First-principles data

| Compound | Space group | Method | Result |
|---|---|---|---|
| CaGe2P2 | R-3m | r2SCAN+rVV10 | volume of the unit cell (hexagonal axes) 305.9 Å³; number of formula units Z 3; volume per atom 20.39 Å³ |
| In3BP3Sb | Amm2 | r2SCAN+D3(BJ) | volume of the unit cell 374.6 Å³; number of atoms in the cell 16 |
| BeAu4S6 | R-3m | GGA-PBE | volume of the unit cell (hexagonal axes) 775.8 Å³; number of formula units Z 3 |
| InS | Pnma | r2SCAN+rVV10 | volume of the unit cell (Z = 8) 415.0 Å³ |